[r²SCAN] Ni2V4P3 (Amm2): ρλ figure of merit along the worst transport axis = 55.9 ×10⁻¹⁶ Ω m²
[a dielectric-dependent hybrid + spin-orbit coupling] NaNbO3/PbGeO3 on PbGeO3(001): valence band offset (NaNbO3 relative to PbGeO3) = -1.003 eV, computed bandgap of NaNbO3 = 3.539 eV, computed bandgap of PbGeO3 = 0.824 eV
[r²SCAN] MnC4N6 (P42/mnm): antiferromagnetic transition temperature = 35 K, T_ord (mean field) = 48 K, Curie-Weiss temperature θCW = -60 K, magnon bandwidth W = 5.6 meV, largest spin-wave velocity = 2.9 km/s, velocity of the slowest spin waves = 2.3 km/s
[SevenNet-l3i5 (machine-learned potential)] BaTaNO2 (P4mm): formation energy = -2.33 eV atom⁻¹
[r²SCAN] YWN3 (Pm), +2.4% biaxial strain in the (001) plane, other dimensions held: ⟨dNN⟩ = 1.960 Å, distance from yttrium to the closest atom in its first coordination shell = 2.304 Å, longest Y bond length in the first coordination shell = 2.412 Å
[r2SCAN+rVV10] TaC2H6TeCl5 (Cmc2_1): me* = 8.90 m0
[r2SCAN+rVV10] PbPdO2 (Imma): computed VBM–CBM gap = 0.00 eV
[r²SCAN] RuNiLaGe2 (I-4m2), neutral Ge_Ru, calculated in a cell of 25 atoms: electronic density of states near the Fermi level (within about 0.4 eV) = 0.530 states/eV per atom
[r²SCAN] zinc germanium dinitride (ZnGeN2) (P2_1/c): electric field gradient Vzz at Zn = 3.78 ×10²¹ V/m², asymmetry parameter of the electric field gradient at Zn = 0.20, absolute value of the nuclear quadrupole coupling constant of zinc = 11.2 MHz, highest ν_NQR(Zn) = 3.32 MHz, electric field gradient Vzz at Ge = 5.75 ×10²¹ V/m², asymmetry parameter of the electric field gradient at Ge = 0.34
[r2SCAN+rVV10] OsBr5 (P-1): convex hull distance ΔE_hull = 0.0 meV per atom, crystal binding energy relative to isolated atoms = 2.88 eV atom⁻¹, density = 5.75 g/cm^3, ΔEf with SOC = -0.218 eV atom⁻¹
[rVV10] Zn2MoO4(TeO3) (P21): computed smallest direct band-gap energy Eg,dir = 3.28 eV
[r²SCAN] Ni7Pd3 (C2/m): d ln μ/d ln V of the magnetic moment μ = 0.57
[RPBE] Y2CoNi5 (R3m), (0001) surface (remark: on the first side of (0001), next to Co, Ni and Y): RPBE energy barrier for N2 dissociation from the molecularly adsorbed state = 1.54 eV, DFT-RPBE N2 dissociation barrier starting from the gas-phase molecule = 0.15 eV, dissociative chemisorption energy of N2 with fragments on neighbouring sites at the RPBE level = -0.42 eV, transition-state energy ETS for dissociative adsorption of N2 with the RPBE functional = 0.15 eV
[r2SCAN+rVV10 and r2SCAN] paraelectric antimony sulphoiodide (Pnma): effective LO phonon energy ħω_LO = 16 meV
[r²SCAN] Al4PtNiSr2 (Amm2): ⟨q_Bader⟩(Sr) = 1.33 e, ⟨q_Bader⟩(Ni) = -2.89 e, ⟨q_Bader⟩(Pt) = -3.73 e, ⟨q_Bader⟩(Al) = 0.99 e
[r²SCAN] Pr2Rh3Ge (R-3m) (remark: 4f moments left out): magnetic moment = 0.00 μ_B/atom